First-principles data

We ran r²SCAN on LaRhGe (Pnma) and found that its volume is 20 Å³ per atom.